compound; space group; case; method; remark; effective mass of electrons [mₑ]; measured
triclinic NiCr2O6; P-1; -; r2SCAN+U; -; 10.00; -
tychite (Na6Mg2(CO3)4(SO4)); -; -; r²SCAN; -; 0.68; -
hexagonal Sr3AlPO3; P63/mmc; -; r2SCAN+D4; -; 0.24; -
triclinic AcPuO4(OH)2; P-1; -; r²SCAN; -; 16.00; -
pyrite platinum pernitride; -; uniaxially strained by +1.5% along [001]; vdW-DF-cx; -; 0.57; -
triclinic Tl2Se2O5; P1; -; r²SCAN; -; 1.20; -
tetragonal Cs4(SH)2Se; I4/mmm; -; r2SCAN+rVV10; -; 0.53; -
tetragonal digallium tritelluride; I41md; -; r²SCAN; -; 0.38; Ga2Te3 (α, cubic, F-43m): electron mass = 0.39 m_e
orthorhombic Ag3NbSeTe3; Ima2; ordered, space group Cm, 42% unlike pairs; HLE16; doubtful; 2.89; -
Y2UPu3N6; C2/m; -; r²SCAN; -; 3.20; -
monoclinic KZn2Cl5; P21/m; -; r2SCAN+rVV10; -; 0.46; -
triclinic C5H5NS3; P-1; -; optPBE-vdW; -; 1.13; -